Calculated properties

| crystal | symmetry | theory | result |
|---|---|---|---|
| Sc4Pb2O | I4/mmm, #139 | PBEsol | volume of the conventional unit cell 282.2 Å³; number of atoms in the cell 14 |
| columbite-type MgNb2O6 | - | HSE06 | volume of the conventional unit cell (Z = 4) 406.8 Å³ |
| K6OI2 | Fm-3m, #225 | r2SCAN+rVV10 | volume of the conventional unit cell 1404 Å³; number of atoms in the cell 36; volume per atom 39.01 Å³ |
| LiSc2Ir | Fm-3m, #225 | r²SCAN | unit cell volume 277.0 Å³; number of atoms in the cell 16; volume per atom 17.31 Å³ |
| Na2PtS3 | C2/m, #12 | PBE | cell volume (Z = 4) 473.5 Å³; volume per atom 19.73 Å³ |
| PdCu3 | I4/mmm | r²SCAN | cell volume 99.12 Å³; number of atoms in the cell 8 |
| CaSc8In23 | P4/mmm, #123 | r²SCAN | cell volume V 733.4 Å³; number of atoms in the cell 32 |
| ordered HgTe0.75S0.25 | P-43m, #215 | PBEsol | conventional cell volume (8 atoms) 257.6 Å³ |
| CuZnAl | P-62m | PBE | volume of the conventional unit cell 128.2 Å³; number of atoms in the cell 9 |
| Na3AuN4 | P-3m1, #164 | r²SCAN | unit cell volume (8 atoms) 119.8 Å³; volume per atom 14.98 Å³ |
| BaSm2Se4 | Pnma, #62 | r2SCAN+rVV10 | volume of the unit cell 833.3 Å³; number of atoms in the cell 28 |
| Pd2CoCuIn8 | I4/mmm | LDA | cell volume V 477.8 Å³; number of formula units Z 2 |
| Ge3NbO8 | Cmmm, #65 | WC | cell volume (24 atoms) 234.0 Å³ |
| Fe2ScSbS5 | C2/m | HSE06+D3 | unit cell volume (Z = 4) 669.2 Å³; volume per atom 18.59 Å³ |
| Sr2BiFeO6 | R3, #146 | r2SCAN+U | cell volume (hexagonal axes) 828.6 Å³; number of formula units Z 6; volume per atom 13.81 Å³ |
| Sr2VF7 | P21/c | r2SCAN+U | volume of the conventional unit cell 529.2 Å³; number of atoms in the cell 40 |